Computed values

crystal & symmetry & system & theory & calculated band gap [eV] \\
\hline
V$_{4}$MoMn$_{5}$ & P4/mmm, #123 & (110)-oriented surface, film thickness 4.0 Å & DFT-HSE06 & 0.00 \\
CuBSe$_{1.5}$S$_{0.5}$ & I-42d & chemically disordered alloy & DFT-HSE06 & 2.39 \\
Cs$_{4}$Mg$_{3}$Cl$_{10}$ & I4/mmm, #139 & - & DFT-HSE06 & 5.84 \\
Pb$_{4}$Cd$_{2}$Se$_{3}$S$_{3}$ & C2, #5 & - & TASK & 1.34 \\